Simulation summary

1. BeCl<sub>4</sub>Mg (I-4): r2SCAN+rVV10 cell volume V 281.8 Å³, number of formula units Z 2